Computed values

Au9InSb2 (space group P-3m1) by rVV10 → cell volume 245.6 Å³, number of formula units Z 1
Ta2AuAg (space group Pmma) by PET-OMAD-S (machine-learned potential) → unit cell volume (8 atoms) 137.4 Å³, volume per atom 17.17 Å³
TaNb (space group Pmm2) by HSE06 → volume of the unit cell 143.8 Å³, number of formula units Z 4
BaMgOPo (space group P63mc) by r2SCAN+rVV10 → unit cell volume 224.8 Å³, number of atoms in the cell 8
Tl2HfCl4Br2 (space group C2/m) by PBEsol → unit cell volume (Z = 2) 516.7 Å³, volume per atom 28.71 Å³
CdPd2F6 (space group P21/c) by r2SCAN → cell volume V 259.9 Å³, number of formula units Z 2
ordered Mg0.25Cd0.25Zn0.5S (space group I-4) by r2SCAN+rVV10 → unit cell volume (16 atoms) 342.9 Å³
Fr2PdAs (space group Amm2) by r2SCAN → volume of the conventional unit cell 621.1 Å³, number of formula units Z 4, volume per atom 38.82 Å³
strontium selenate (SrSeO4) (space group Cmcm) by r2SCAN → unit cell volume 379.9 Å³, number of atoms in the cell 24
C6H4ClN3 (space group P-1) by rVV10 → unit cell volume 291.3 Å³, number of atoms in the cell 28
Ag2Co2Si2O7 (space group Ama2) by PBE+U → unit cell volume 690.0 Å³, number of atoms in the cell 52
ZrNbCCl (space group R3m) by r2SCAN → unit cell volume (hexagonal axes) 192.5 Å³, number of formula units Z 3